First-principles data

K2PtS2 (Immm), +3% biaxial strain in the (010) plane by mBJ => calculated min. direct gap 2.245 eV